First-principles data

With AM05, we obtain for titanium(IV) nitride (R-3m) a min. optical phonon freq. at Γ (imag. as negative) of -47.81 cm^-1.
With PBEsol, we obtain for TiMgNa₂Te₄ (P2/m) a min. optical phonon freq. at Γ (imag. as negative) of 44.20 cm^-1.
Calculations on RhSn2 (I4/mcm) (+2% biaxial strain in the (001) plane) with vdW-DF-cx yield a min. optical phonon freq. at Γ (imag. as negative) of 80.73 cm^-1.
With MACE-MPA-0 (machine-learned potential), we obtain for Nb₃CuO₈ (C2/c) a min. optical phonon freq. at Γ (imag. as negative) of 67.28 cm^-1.
With SevenNet-0 (machine-learned potential), we obtain for Al₄CdP₄Te (R3m) (under uniaxial strain of +2% in the [11-20] direction, other dimensions fixed) a min. optical phonon freq. at Γ (imag. as negative) of 33.43 cm^-1.
With r2SCAN, we obtain for Y₃MgN (Pm-3m) ((001) biaxial strain, ε_∥ = +3%, ε_⊥ = 0) a min. optical phonon freq. at Γ (imag. as negative) of 115.7 cm^-1.
With PET-MAD-S 1.6 (machine-learned potential), we obtain for PtCaN (P4₂/mmc) ((110) biaxial strain, ε_∥ = +4.5%, ε_⊥ = 0) a min. optical phonon freq. at Γ (imag. as negative) of 41.17 cm^-1.
Calculations on La6Al2O (Fm-3m) with r2SCAN yield a min. optical phonon freq. at Γ (imag. as negative) of 17.48 cm^-1.
With r2SCAN, we obtain for sodium zirconate (C2/c) a min. optical phonon freq. at Γ (imag. as negative) of 119.0 cm^-1, a mean electronic dielectric constant ε_∞ of 2.890 and a static refractive index n(0) averaged over directions of 1.700. Experimentally, it has a refractive index of 1.72 (at 589 nm, least principal value).
With PET-OMAD-S+D3(BJ) (machine-learned potential), we obtain for InMgTlI₂Br₄ (C2) a min. optical phonon freq. at Γ (imag. as negative) of 17.69 cm^-1.
Calculations on LaHgAsO (P4/nmm) with HSE06 yield a min. optical phonon freq. at Γ (imag. as negative) of 33.95 cm^-1.
Calculations on ordered In₀.₂₅Al₀.₇₅P₀.₇₅Sb₀.₂₅ (Pmm2) with HSE06 yield a min. optical phonon freq. at Γ (imag. as negative) of 67.16 cm^-1.
Calculations on SnHf₃O₈ (I-42m) with HSE06 yield a min. optical phonon freq. at Γ (imag. as negative) of 57.26 cm^-1.
With r2SCAN, we obtain for ordered Mg₀.₅Zn₀.₅S₀.₇₅Se₀.₂₅ (Pm) (-1.6% uniaxial strain parallel to [010]) a min. optical phonon freq. at Γ (imag. as negative) of 65.86 cm^-1, a mean electronic dielectric constant ε_∞ of 4.703 and a static refractive index n(0) averaged over directions of 2.169.
Calculations on ordered SrMg₀.₅Zn₀.₅ (P4/mmm) with PET-OMat-S (machine-learned potential) yield a min. optical phonon freq. at Γ (imag. as negative) of 73.72 cm^-1.
With HSE06+D3(BJ), we obtain for AsP (P-3m1) (at 2 GPa) a min. optical phonon freq. at Γ (imag. as negative) of 68.57 cm^-1.
Calculations on ordered GaTe₀.₅Se₀.₅ (R3m) with rev-vdW-DF2 yield a min. optical phonon freq. at Γ (imag. as negative) of 49.06 cm^-1.
With r2SCAN, we obtain for Cu₄Ag (I4/m) a min. optical phonon freq. at Γ (imag. as negative) of 128.1 cm^-1.
Calculations on 4Hb-tantalum disulfide (ε_biax = -0.75% in the (11-20) plane) with rVV10 yield a min. optical phonon freq. at Γ (imag. as negative) of 20.13 cm^-1.
Calculations on zinc oxide (P3m1) ((0001) biaxial strain, ε_∥ = +2.4%, ε_⊥ = 0) with r2SCAN yield a min. optical phonon freq. at Γ (imag. as negative) of 60.58 cm^-1.
With optB88-vdW, we obtain for β-WB (Cmcm) a min. optical phonon freq. at Γ (imag. as negative) of 142.3 cm^-1.
Calculations on NbNi (P4/mmm) with PET-OMat-S (machine-learned potential) yield a min. optical phonon freq. at Γ (imag. as negative) of 177.9 cm^-1.
Calculations on Ga₂MgSiO₆ (R3) with r2SCAN yield a min. optical phonon freq. at Γ (imag. as negative) of 189.8 cm^-1, a mean electronic dielectric constant ε_∞ of 3.523, a static refractive index n(0) averaged over directions of 1.877 and a birefringence n_∥ − n_⊥ relative to the optic axis of -0.024.
With optPBE-vdW, we obtain for GaCl2I (C2/m) (at 3 GPa) a min. optical phonon freq. at Γ (imag. as negative) of 17.89 cm^-1.
Calculations on CsLi2As (R-3m) with vdW-DF2 yield a min. optical phonon freq. at Γ (imag. as negative) of 29.88 cm^-1.
Calculations on FeB-type HfSi (Pnma) with PBEsol yield a min. optical phonon freq. at Γ (imag. as negative) of 111.3 cm^-1.
Calculations on 8H-silicon carbide (+3% uniaxial strain parallel to [1-100]) with r2SCAN yield a min. optical phonon freq. at Γ (imag. as negative) of 113.1 cm^-1, a mean electronic dielectric constant ε_∞ of 6.665 and a static refractive index n(0) averaged over directions of 2.582. In experiments on unstrained SiC (3C, F-43m), the electronic permittivity is 6.38 (298 K). In experiments on unstrained SiC (moissanite, P63mc), the refractive index is 2.69 (single crystal).
With PET-OMat-S (machine-learned potential), we obtain for SnAlCo₂Fe₈ (I4/mmm) a min. optical phonon freq. at Γ (imag. as negative) of 116.7 cm^-1.
Calculations on VZrTi₂Ge₂ (P-4m2) with LDA yield a min. optical phonon freq. at Γ (imag. as negative) of 107.4 cm^-1.
With rVV10, we obtain for PSI (C2/m) a min. optical phonon freq. at Γ (imag. as negative) of -163.0 cm^-1.
Calculations on dhcp aluminum ((0001) biaxial strain, ε_∥ = +2.25%, ε_⊥ = 0) with LDA yield a min. optical phonon freq. at Γ (imag. as negative) of 76.60 cm^-1.
With LDA, we obtain for Ga₄NAs₂Sb (I-42m) (external pressure of 0.5 GPa) a min. optical phonon freq. at Γ (imag. as negative) of 78.28 cm^-1.